DFT results

r²SCAN run on rhombohedral Ga4Al3As7 (No. 146), neutral vacancy on the Ga sublattice (site 1 of 2), supercell of 56 atoms finished: mean outward shift of the defect site's first shell of neighbours = -0.187 Å, largest shift of a host atom = 0.196 Å
GGA-PBEsol run on monoclinic Ga3Al3AsSb5 (No. 6), neutral Sb on the Al site (next to 1 As and 3 Sb), supercell of 24 atoms finished: mean outward shift of the defect site's first shell of neighbours = 0.241 Å, largest shift of a host atom = 0.284 Å
r²SCAN run on Ti5NbCN5 (P3m1), neutral C-on-N antisite (site 5 of 5), 48-atom cell (remark: doubtful: the cells may differ in a second way, such as a distortion that only some of them made, so their differences needn't come from the stated change) finished: mean outward shift of the defect site's first shell of neighbours = -0.014 Å, largest shift of a host atom = 0.111 Å
HSE run on triclinic Cd4Sn5GeO16 (No. 2), neutral vacancy on the Cd sublattice (site 2 of 2), supercell of 26 atoms finished: mean outward shift of the defect site's first shell of neighbours = 0.117 Å, largest shift of a host atom = 0.493 Å
r²SCAN run on tetragonal PtAgCu6 (No. 123), neutral vacancy on the Ag sublattice, supercell of 32 atoms finished: mean outward shift of the defect site's first shell of neighbours = -0.073 Å, largest shift of a host atom = 0.108 Å
r²SCAN run on tetragonal YMn2Ge2 (No. 139), neutral vacancy on the Ge sublattice, supercell of 25 atoms finished: mean outward shift of the defect site's first shell of neighbours = -0.118 Å, largest shift of a host atom = 0.291 Å
r²SCAN run on cubic MgZrRhZn (No. 216), neutral Rh on the Zr site, supercell of 32 atoms finished: mean outward shift of the defect site's first shell of neighbours = -0.131 Å, largest shift of a host atom = 0.213 Å
r²SCAN run on hexagonal ScRu6P4 (No. 187), neutral vacancy on the P sublattice (9-fold site), supercell of 33 atoms finished: mean outward shift of the defect site's first shell of neighbours = -0.099 Å, largest shift of a host atom = 0.320 Å
r²SCAN run on Zr2Cu2Ga3 (P21/m), neutral Cu-on-Ga antisite (3-fold site), 28-atom cell finished: mean outward shift of the defect site's first shell of neighbours = -0.040 Å, largest shift of a host atom = 0.071 Å
r²SCAN run on hexagonal Zr3In (No. 194), neutral In on the Zr site (site 2 of 2), supercell of 32 atoms finished: mean outward shift of the defect site's first shell of neighbours = 0.001 Å, largest shift of a host atom = 0.127 Å
r²SCAN run on Nb2F5 (Im-3m), neutral F vacancy (site 1 of 2), 42-atom cell finished: mean outward shift of the defect site's first shell of neighbours = 0.075 Å, largest shift of a host atom = 0.075 Å
r²SCAN run on cubic YPd3Se4 (No. 223), neutral vacancy on the Se sublattice, supercell of 32 atoms finished: mean outward shift of the defect site's first shell of neighbours = -0.112 Å, largest shift of a host atom = 0.177 Å
r²SCAN run on tetragonal La2Pt4AlGe3 (No. 115), neutral vacancy on the Pt sublattice (site 1 of 3), supercell of 30 atoms finished: mean outward shift of the defect site's first shell of neighbours = 0.003 Å, largest shift of a host atom = 0.170 Å
GGA-PBEsol run on Fe2Co3 (I4/mmm), neutral Fe vacancy, 25-atom cell finished: mean outward shift of the defect site's first shell of neighbours = -0.049 Å, largest shift of a host atom = 0.070 Å
r²SCAN run on orthorhombic TaO2F (No. 74), neutral vacancy on the O sublattice (site 1 of 2), supercell of 32 atoms finished: mean outward shift of the defect site's first shell of neighbours = 0.058 Å, largest shift of a host atom = 0.130 Å
r²SCAN run on tetragonal Fr2PoCl4Br2 (No. 139), neutral vacancy on the Br sublattice, supercell of 36 atoms finished: mean outward shift of the defect site's first shell of neighbours = -0.184 Å, largest shift of a host atom = 0.184 Å